Calculated properties

Ca3SbP (R3c) by AFQMC on cohesion (with the RPA's size correction) -> cohesive energy by AFQMC 3.56 eV per atom, share of the cohesive energy that comes from correlation 38 %